According to HSE06, Sn₂ZrCaO₇ (C2) (constrained to the CaZrTi₂O₇ lattice) has a computed minimum vertical band gap of 4.764 eV.
At the PBEsol level, RuSrO₄F (C2/m) (constrained to the CaRuO₄F lattice) shows a minimum optical phonon frequency ω_min at the Γ point (imaginary modes negative) of -54.31 1/cm.
According to r²SCAN+rVV10 with HSE06 band edges, the V(Se) defect in MgY₂Se₄ (Fd3̄m) (remark: further charges may be stable) has a zero-phonon line (ZPL) for hole capture at q = +1 of 1.78 eV and an average phonon energy ⟨ħω⟩ for hole trapping at a defect of charge +1 of 20 meV.
At the LC-ωPBE level, SnCd₃S₃Te (R3m) (constrained to the Cd₃ZnS₃Te lattice) shows a minimum optical phonon frequency ω_min at the Γ point (imaginary modes negative) of 47.99 1/cm.
According to r2SCAN, CaIr2P2 (P3221) (at 600 K) has a 3rd-order/2nd-order force ratio in percent for thermal displacements with classical statistics of 23, a % of heat-carrying phonon scattering from 4ph processes of 6 and a percentage contribution of tunneling to thermal conductivity of 8.
According to r²SCAN+U, PuTl₆Br₈ (P3̄1m) has an E above hull of 71 meV per atom and a crystal density of 6.47 g/cm^3.
At the HSE06 level, Ru₄WV₅ (P4/mmm) shows a DOS near EF (about ±0.2 eV) of 0.878 states/eV per atom.
At the r2SCAN level, NdPtAl (Pnma) shows a principal EFG component Vzz at the Al site of -1.03 ×10²¹ V/m², an unsigned quadrupole coupling constant (QCC) of Al of 3.66 MHz and a highest zero-field quadrupole resonance frequency of the Al nuclei of 1.10 MHz.
According to r2SCAN, Fe₃BaGe₂ (P6₃/mmc) has an imaginary part of the dielectric constant due to interband transitions at 0.5 eV of 62, an imaginary part of the dielectric constant due to interband transitions at 0.75 eV of 44, an imaginary part of the dielectric constant due to interband transitions at 1 eV of 25, an imaginary part of the dielectric constant due to interband transitions at 1.25 eV of 17, an imaginary part of the dielectric constant due to interband transitions at 1.5 eV of 17 and an imaginary part of the dielectric constant due to interband transitions at 2 eV of 13.
At the PET-OMat-S (machine-learned potential) level, In2SnS (I-42d) (-1.5% biaxial strain in the (001) plane) shows a volume per atom of 32 Å^3/atom.
According to DD-r²SCANH, TeAsI (P3m1) has a computed E_gap of 1.4 eV.
At the r²SCAN+rVV10 level, C₄H₁₁NO₂ (P2₁/c) shows an E above hull of 115 meV per atom, a cohesive energy of the solid of 4.12 eV atom⁻¹ and a crystal density of 1.31 g/cm^3.
According to r²SCAN shifted to the HSE06 gap, AgYO₃ (Pbcm) has a refractive index n (λ → ∞) of 2.40, a high-frequency dielectric constant of 5.78, a 589 nm refractive index of 2.60, an optical anisotropy Δn in the long-wavelength limit of 0.405, an optical birefringence at 589 nm of 0.524 and an Abbe number of 7.9.
According to r2SCAN, AgInS₂O₈ (C2/m) has a 46 component of the elastic stiffness tensor in Voigt notation of 4.7 GPa.
At the MVS level, CBrN (R3m) shows a computed E_gap of 6.2 eV.
At the r2SCAN level, SnGaIr₂La (P4/nmm) shows a K0 of 139 GPa.